SnV$_{4}$O$_{12}$ [C2, monoclinic], at 300 kelvin | DFT (r2SCAN) | size of cubic forces relative to harmonic forces in per cent for classical thermal motion 15
ordered Mg$_{0.125}$Zn$_{0.875}$O [Cm, monoclinic], at 300 kelvin | DFT (r2SCAN) | size of cubic forces relative to harmonic forces in per cent for classical thermal motion 21 | four-phonon percentage of the total scattering rate of heat-carrying phonons 10
ZnGa2O4 [Imma], at 600 K | DFT (r2SCAN) | size of cubic forces relative to harmonic forces in per cent for classical thermal motion 23 | four-phonon percentage of the total scattering rate of heat-carrying phonons 12 | tunnelling contribution as a percentage of thermal conductivity 8
Ca$_{2}$SiSe$_{4}$ [Ama2, orthorhombic], at 300 kelvin | r²SCAN+rVV10 | size of cubic forces relative to harmonic forces in per cent for classical thermal motion 18 | four-phonon percentage of the total scattering rate of heat-carrying phonons 20 | tunnelling contribution as a percentage of thermal conductivity 46
beta-MoB [Cmcm], at 600 K | DFT (r2SCAN) | size of cubic forces relative to harmonic forces in per cent for classical thermal motion 17 | four-phonon percentage of the total scattering rate of heat-carrying phonons 8 | tunnelling contribution as a percentage of thermal conductivity 1
Mg$_{2}$TeO$_{5}$ [C2/c, monoclinic], at 300 kelvin | DFT (r2SCAN) | size of cubic forces relative to harmonic forces in per cent for classical thermal motion 13 | four-phonon percentage of the total scattering rate of heat-carrying phonons 5 | tunnelling contribution as a percentage of thermal conductivity 5
MgFeV(P$_{2}$O$_{7}$)$_{2}$ [P1, triclinic], at 300 kelvin | r²SCAN+U | size of cubic forces relative to harmonic forces in per cent for classical thermal motion 13 | four-phonon percentage of the total scattering rate of heat-carrying phonons 15 | tunnelling contribution as a percentage of thermal conductivity 12
CaMn$_{2}$Bi$_{2}$ [P$\bar{3}$m1, trigonal], at 300 kelvin | r²SCAN+rVV10 | size of cubic forces relative to harmonic forces in per cent for classical thermal motion 24 | four-phonon percentage of the total scattering rate of heat-carrying phonons 19 | tunnelling contribution as a percentage of thermal conductivity 1
wolframite-type gallium tantalate, at 600 kelvin | DFT (r2SCAN) | size of cubic forces relative to harmonic forces in per cent for classical thermal motion 18 | four-phonon percentage of the total scattering rate of heat-carrying phonons 7 | tunnelling contribution as a percentage of thermal conductivity 16
Mn5GaSe8 [F-43m], at 300 K | DFT (r2SCAN) | size of cubic forces relative to harmonic forces in per cent for classical thermal motion 23 | four-phonon percentage of the total scattering rate of heat-carrying phonons 7 | tunnelling contribution as a percentage of thermal conductivity 6
Cu6TaNbTe8 [P-4m2], at 300 K | r²SCAN+rVV10 | size of cubic forces relative to harmonic forces in per cent for classical thermal motion 19 | four-phonon percentage of the total scattering rate of heat-carrying phonons 8 | tunnelling contribution as a percentage of thermal conductivity 1
La$_{2}$ZnPtO$_{6}$ [P2$_{1}$/c, monoclinic], at 600 kelvin | DFT (r2SCAN) | size of cubic forces relative to harmonic forces in per cent for classical thermal motion 24 | four-phonon percentage of the total scattering rate of heat-carrying phonons 11 | tunnelling contribution as a percentage of thermal conductivity 26
Cu2Sb-type manganese aluminum germanide, at 600 kelvin | DFT (r2SCAN) | size of cubic forces relative to harmonic forces in per cent for classical thermal motion 23 | four-phonon percentage of the total scattering rate of heat-carrying phonons 9 | tunnelling contribution as a percentage of thermal conductivity 4
BaLa2O4 [Cmcm], at 300 K | DFT (r2SCAN) | size of cubic forces relative to harmonic forces in per cent for classical thermal motion 16 | four-phonon percentage of the total scattering rate of heat-carrying phonons 16 | tunnelling contribution as a percentage of thermal conductivity 11
ordered Ba$_{0.25}$Ca$_{0.75}$Te [P6$_{3}$/mmc, hexagonal], at 300 kelvin | r²SCAN+rVV10 | size of cubic forces relative to harmonic forces in per cent for classical thermal motion 20 | four-phonon percentage of the total scattering rate of heat-carrying phonons 8 | tunnelling contribution as a percentage of thermal conductivity 6
SrCaTi$_{2}$N$_{4}$ [P4mm, tetragonal], at 300 kelvin | DFT (r2SCAN) | size of cubic forces relative to harmonic forces in per cent for classical thermal motion 13 | four-phonon percentage of the total scattering rate of heat-carrying phonons 18 | tunnelling contribution as a percentage of thermal conductivity 7